DFT results

Task: estimate the the RPA on the volume (on PBEsol's orbitals) result for RbICl2 [R-3m].
Answer: volume in the random-phase approximation 32.56 Å³/atom

Task: estimate the the RPA on the volume (on PBEsol's orbitals) result for Ti2ScNaO6 [R3].
Answer: volume in the random-phase approximation 11.16 Å³/atom